Computed values

1. CaPt₃Si (space group I4mm): DFT-r2SCAN lightness (L*) 81, a* 0.00, b* 3, CIELAB chroma C* 3
2. C9H15N3O (space group P-1): r2SCAN+rVV10 band gap pressure coefficient -92.1 meV/GPa, theoretical ∂E_g/∂(ln V) 1.07 eV, theoretical a_V (lowest direct gap) 0.73 eV, bulk modulus B 11.7 GPa
3. BaB2S4 (space group P21/c): DFT-r2SCAN avg. Bader vol. (Ba) 26.9 Å3, avg. Bader vol. (B) 3.7 Å3, avg. Bader vol. (S) 27.0 Å3
4. NiGe₄ (space group I4/mmm): DFT-r2SCAN formation energy per atom 0.1 eV/atom
5. ScCuIn₂ (space group Cmcm): DFT-r2SCAN principal EFG component V_zz at the Sc site 0.63 ×10²¹ V/m², (V_xx − V_yy)/V_zz at the Sc site 0.87, magnitude of C_Q(Sc) 3.35 MHz, highest-frequency Sc NQR line 0.659 MHz, principal EFG component V_zz at the Cu site 1.90 ×10²¹ V/m², (V_xx − V_yy)/V_zz at the Cu site 0.71
6. Ba4PdBi2Sb2 (space group C2/m): r2SCAN+rVV10 effective hole mass parallel to b 0.16 m0, m_h at 24° to the (001) plane normal 0.42 m0, hole mass 9° off [101̄] 0.80 m0
7. SrVTeO₆ (space group P312): DFT-r2SCAN volume per atom 14 Å3/atom
8. fcc Co(110) on orthorhombic Si₂CN₄(100): r2SCAN+rVV10 (remark: this method failed a lab check: work of separation) work of separation 1.89 J m⁻²
9. Ti₄SiC₂As (space group P6̄m2): vdW-DF2 D(E) averaged from about 0.2 eV below to about 0.2 eV above E_F 0.530 states/eV per atom
10. Sc₄CNS₂ (space group P3̄m1): DFT-r2SCAN principal EFG component V_zz at the S site 2.47 ×10²¹ V/m², (V_xx − V_yy)/V_zz at the S site 0.00, magnitude of C_Q(S) 4.14 MHz, highest-frequency S NQR line 2.07 MHz
11. MnGaIn (space group Amm2): DFT-PBEsol lattice parameter a 4.394 Å, b-axis length 5.496 Å, cell length c 8.862 Å, ρ_calc 7.432 g/cc, average nearest-neighbor distance ⟨d_NN⟩ 2.567 Å, average distance d_avg from In to the 10 nearest atoms 2.866 Å
12. BiRuO₄ (space group C2/c): r2SCAN shifted to the HSE06 gap refractive index (589 nm, nearly ⊥ bc plane) 3.60, refractive index along the b axis at 589 nm 4.21, refractive index at 5° from [001] at a wavelength of 589 nm 4.99
13. Hf2Se3S3 (space group Pm): r2SCAN+rVV10 shifted to the HSE06 gap theoretical energy difference ΔE (absorption onset minus band gap) 0.69 eV, photon energy at which the direct absorption coefficient reaches 10 μm⁻¹ 2.26 eV, α_direct at λ = 589 nm 7.8 per μm, maximum theoretical PV efficiency for a 0.5-micrometer-thick absorber (direct absorption only) 15.3 %
14. CuPtPS₂ (space group Cmc2₁): DFT-r2SCAN C44 35.8 GPa, C55 55.2 GPa, C66 58.8 GPa
15. ferrous sulfate (space group Pnma): HSE06+D3 (remark: D3 may have made this false) spin moment at the Fe site 3.44 μB; vs experiment: FeSO4 (CrVO4 type, Cmcm): ordered moment 4.1 μB (for Fe)
16. SnGeC₈ (space group Cm): DFT-PBEsol D(E) averaged from about 0.4 eV below to about 0.4 eV above E_F 0.081 states/eV per atom
17. InSbS₃ (space group C2/m): r2SCAN+rVV10 volume per atom 24 Å3/atom
18. CrNiAs (space group P6̄2m): DFT-r2SCAN DOS(E_F) 0.26 per eV per atom
19. Mg₂SOCl₂ (space group C2): DFT (LDA) formation energy per atom -1.8 eV/atom
20. Sc3Pt4Al (space group P4/mmm): DFT-r2SCAN interband contribution to ε_2 at 0.5 eV 40, interband contribution to ε_2 at 0.75 eV 42, interband contribution to ε_2 at 1 eV 29, interband contribution to ε_2 at 1.25 eV 18, interband contribution to ε_2 at 1.5 eV 14, interband contribution to ε_2 at 2 eV 8.6
21. Mg₂Ge₃O₈ (space group C2/m): r2SCANh, of the electrons alone, at long wavelengths birefringence Δn 0.136, refractive index 1.784
22. MgCd3Se3Te (space group Pmm2): N12 D(E) averaged from about 0.2 eV below to about 0.2 eV above E_F 0.185 states/eV per atom
23. cubic perovskite BaPaO₃: DFT-r2SCAN formation energy per atom -3.4 eV/atom
24. BaCoZnAs2 (space group Imma): DFT-r2SCAN net magnetic moment μ 0.0 μB/atom
25. Cu₂CdSiSe₂S₂ (space group C2), Cu(2p) photoemission peak, reference: copper, in space group 225: DFT-r2SCAN binding energy relative to the valence band maximum 932.28 eV, core-level shift -0.42 eV, initial-state core-level shift -1.55 eV, core-hole screening contribution to the binding energy shift 1.14 eV
26. Sc₆Mg₇ (space group R3̄m): DFT-r2SCAN volume per atom 24 Å3/atom
27. Sr₂Pt₃AgGa₄ (space group P4̄m2): DFT-r2SCAN unscreened plasma energy of the conduction electrons 4.46 eV, smallest principal Drude plasma energy ħω_p 3.29 eV, first (lowest) plasmon energy 12.28 eV, negative of the ratio of the real to the imaginary part of the permittivity at 633 nm 0.70, fraction of incident sunlight absorbed by an opaque specimen 32 %, daylight transmission at 10 nm thickness 32 %
28. SrYAgSe3 (space group Cmcm): DFT-PBEsol hole conductivity effective mass (directional harmonic mean) 0.361 m0
29. SrO3 (space group Aea2), +3% shear strain between [100] and [010]: M11 theoretical E_g (direct) 10.20 eV
30. Hf5OsSb2 (space group I4/mcm): DFT-r2SCAN formation energy per atom -0.6 eV/atom
31. Rh(NH3)3Cl3 (space group P21/m): r2SCAN+rVV10 shifted to the HSE06 gap refractive index n (λ → ∞) 1.81, ε_∞ 3.29, index of refraction at 589 nm 1.85, Δn (long-wavelength limit) 0.032, Δn(589 nm) 0.037, ν_d 32; vs experiment: Rh(NH3)3Cl3 (phase not stated): refractive index 1.766 (least principal value)
32. AgTeS (space group P1): r2SCAN+rVV10 average net Bader charge per Ag atom 0.33 e, average net Bader charge per Te atom 0.36 e, average net Bader charge per S atom -0.69 e